DFT results

Compound, Symmetry, System, Method, Remark, Surface energy per unit area [J/m2], experiment
CsRaPt4, F-43m, (111) surface, r2SCAN+rVV10, -, 0.9, -
tetragonal Rb2CsBN2, P4_2/mnm, (110)-oriented surface, r2SCAN+rVV10, -, 0.5, -
rhombohedral BiNaCl6, R-3, (0001)-oriented surface, vdW-DF3-opt2, -, 0.1, -
monoclinic InCo2Sb, C2/m, "(100)-oriented surface, 6.0 Å thick", MACE-MPA-0 (machine-learned potential), -, 1.1, -
orthorhombic NbTaAsP, Imm2, "(100)-oriented surface, 5.0 Å thick", LDA, -, 2.9, -
hexagonal NbTaC2, P-6m2, "(11-20)-oriented surface, 7.4 Å thick", revPBE, doubtful: it includes the strain energy of another functional's geometry, 2.1, -
monoclinic Sn3CuRu2Nb3, Cc, (11-1)-oriented surface, r2SCAN, may be polar, 1.9, -
tetragonal BiBa3BO3, P-42_1m, (110)-oriented surface, r2SCAN+rVV10, -, 0.5, -
rhombohedral TaNaF6, R-3, (11-20)-oriented surface, r2SCAN+rVV10, -, 0.3, -
orthorhombic TaB, Cmcm, (111)-oriented surface, PBE, -, 3.2, -
trigonal Ga3InAl2Sb6, P31m, "(10-10)-oriented surface, 6.6 Å thick", PBEsol, -, 0.5, -
rhombohedral GaP, R-3m, "(0001)-oriented surface, 12.6 Å thick", PET-OMat-S (machine-learned potential), -, 1.1, "GaP (F-43m): surface energy 2 J/m² (single crystal, (111) face, indentation bend fracture)"